DFT results

Q: What does r²SCAN give for Mg5Ga5Al2 (C2/m)?
A: The mean Bader charge on magnesium atoms is 1.52 e, the mean Bader charge on gallium atoms is -1.61 e and the mean Bader charge on aluminum atoms is 0.23 e.

Q: What does r2SCAN+rVV10 give for KSnSbTe3 (P21/m)?
A: The mean Bader charge on potassium atoms is 0.81 e, the mean Bader charge on tin atoms is 0.47 e, the mean Bader charge on antimony atoms is 0.71 e and the mean Bader charge on tellurium atoms is -0.66 e.